DFT results

DFT (PBEsol) gives MnPd4Au (P-1) a unit cell volume (Z = 1) of 88.78 Å³ and a volume per atom of 14.80 Å³. r²SCAN+rVV10 predicts that Hg7P4Cl6 (Pa-3, no. 205) has a unit cell volume (68 atoms) of 1678 Å³.